Crystal & Symmetry & Case & Functional & Remark & Result & expt. \\
\hline
AgAlSe2 & No. 156 & -0.75% uniaxial strain along [1-100] & PBE0 & - & calculated energy band gap 2.55 eV & unstrained AgAlSe2 (chalcopyrite, I-42d): band gap = 2.55 eV \\
Be4RuGe & No. 216 & - & PBEsol & - & electronic density of states near the Fermi level (within about 0.2 eV) 0.150 states/eV per atom; Voigt–Reuss–Hill shear modulus 76.86 GPa; VRH Young's modulus 200.6 GPa; elastic constant C11 354.2 GPa; elastic constant C12 79.97 GPa; elastic constant C44 51.10 GPa & - \\
FePt5 & No. 38 & - & r²SCAN & - & electric field gradient (EFG) V_zz at iron nuclei 3.73 ×10²¹ V/m²; quadrupole asymmetry parameter for iron 0.18 & - \\
AgScP2Se6 & No. 163 & - & r2SCAN with spin–orbit coupling & - & Seebeck coefficient S (undoped, DOS scattering, 900 K) -195 μV K⁻¹ & - \\
C13H14O7 & C2/c & - & r2SCAN+rVV10 & - & CBM effective mass 5.40 m_0 & - \\
Au3NbTe2Se2 & Cmm2 & - & r2SCAN+rVV10 & - & effective electron mass in the a direction 0.50 m_0; electron effective mass along c 0.59 m_0; electron mass parallel to the b-axis 0.88 m_0 & - \\
MgSb2Te4 & No. 12 & - & r2SCAN+rVV10 & - & elastic modulus c11 56.0 GPa; elastic modulus c12 20.4 GPa; elastic modulus c13 23.5 GPa; elastic modulus c22 77.0 GPa; elastic modulus c23 27.8 GPa; elastic modulus c33 52.4 GPa & - \\
C5H14Cl2N2O3Pt & P-1 & - & r2SCAN+rVV10 shifted to the HSE06 gap & - & static refractive index n(0) 1.73; high-frequency dielectric constant 2.98; index of refraction at 589 nm 1.75; long-wavelength refractive-index anisotropy 0.170; double refraction for 589 nm light 0.190; Abbe coefficient 35 & - \\
La2AgZn4In3 & No. 115 & - & r²SCAN & - & electric field gradient (EFG) V_zz at lanthanum nuclei 5.50 ×10²¹ V/m²; quadrupole asymmetry parameter for lanthanum 0.47; modulus of the lanthanum nuclear quadrupole coupling e²Qq/h 27.4 MHz; La NQR frequency ν_NQR (highest line) 5.74 MHz; electric field gradient (EFG) V_zz at silver nuclei -1.46 ×10²¹ V/m²; quadrupole asymmetry parameter for silver 0.00 & - \\
orthorhombic Si2N2O(100)/monoclinic Nb2O5(100) & - & - & r2SCAN+rVV10 & - & shortest interatomic distance across the interface 1.63 angstrom & - \\
Ti6C2O3N & No. 12 & - & r²SCAN & - & unscreened intraband plasma energy 5.20 eV; lowest unscreened intraband plasma energy over electric-field directions 2.84 eV; position of the lowest plasmon resonance 12.11 eV; quasi-static Q_LSPR (−ε_1/ε_2) at 633 nm 0.27; solar absorptivity of the opaque material 35 %; T_vis of a 10 nm film 34 % & - \\
CaCrF5 & C2/c & - & r2SCAN+U & - & bulk modulus 81 GPa & - \\
Mg2LaHgP3 & No. 194 & - & PET-MAD-S 1.6 (machine-learned potential) & - & Voigt–Reuss–Hill shear modulus 32.28 GPa; VRH Young's modulus 82.02 GPa; elastic constant C11 126.0 GPa; elastic constant C12 45.04 GPa; elastic constant C13 25.81 GPa; elastic constant C33 98.39 GPa & - \\
polar orthorhombic ZrO2 & - & Ni_{i} & r2SCAN with HSE06 band edges & further charges may be stable & ZPL energy for electron capture by the +2 charge state 3.01 eV; d_FC (electron capture, initial charge state +2) 1.11 eV; luminescence band maximum for radiative capture of an electron by the defect with charge +2 1.90 eV; FWHM at room temperature of the luminescence from electron capture by a centre of charge +2 0.67 eV & - \\
SrAl3Si & No. 107 & - & r²SCAN & - & Drude plasma energy ħΩ_p 5.15 eV; v_F,rms 8.17 ×10⁵ m/s; λ × ρ_0 16.2 ×10⁻¹⁶ Ω m²; lowest plasma frequency ω_p 2.99 eV; maximum plasma frequency 5.94 eV; best-axis ρλ 12.7 ×10⁻¹⁶ Ω m² & - \\
La2CoO5 & No. 62 & - & r2SCAN+U & - & electric field gradient (EFG) V_zz at cobalt nuclei -9.70 ×10²¹ V/m²; quadrupole asymmetry parameter for cobalt 0.92; modulus of the cobalt nuclear quadrupole coupling e²Qq/h 98.5 MHz; Co NQR frequency ν_NQR (highest line) 19.2 MHz & - \\